DFT results

We ran r2SCAN+rVV10 on BiMgO2F in P4mm (at 300 K) and found that its κ_lat is 7.6 W/(m K), its isotopically pure lattice thermal conductivity is 7.6 W/(m K), its polycrystalline lattice thermal conductivity (100 nm grain size) is 4.3 W/(m K), its thermal diffusivity α (lattice only) is 3.2 mm²/s, its isochoric volumetric heat capacity is 2.40 MJ/(m³ K) and its anharmonic phonon line width in % of frequency (heat-capacity-weighted average) is 3.2.
We ran r2SCAN+rVV10 on Nd₄N₂Te₃ in Pnma, no. 62 (at a temperature of 600 K) and found that its κ_lat is 0.75 W/(m K), its isotopically pure lattice thermal conductivity is 0.76 W/(m K), its polycrystalline lattice thermal conductivity (100 nm grain size) is 0.69 W/(m K), its thermal diffusivity α (lattice only) is 0.51 mm²/s, its isochoric volumetric heat capacity is 1.48 MJ/(m³ K) and its anharmonic phonon line width in % of frequency (heat-capacity-weighted average) is 3.9.
We ran r2SCAN on the (110) surface plane of Rb₂Ag(SCN)₃ in P2₁/c, no. 14 (Rb-terminated, with N and N beneath, from the bulk band edges) and found that its CBM depth below vacuum is 1.6 eV.
When TiPd8Cu2 in C2/m is calculated with r2SCAN, the PDOS(EF) of titanium 3d orbitals per eV per atom of Ti is 0.35, the PDOS(EF) of palladium 4d orbitals per eV per atom of Pd is 0.48 and the PDOS(EF) of copper 3d orbitals per eV per atom of Cu is 0.14.